First-principles data

1. SrCaIr2Fe2Si4 (C222): PBEsol+DMFT electronic heat capacity coefficient γ 22.29 mJ/(mol K²)